{"compound": "TaW", "space_group": "Pm-3m", "method": "r2SCAN meta-GGA", "ρ(300 K) [μΩ·cm]": 6.8}
{"compound": "SrMgAgZn", "space_group": "R3m", "method": "DFT (PBEsol)", "ρ(300 K) [μΩ·cm]": 13.0}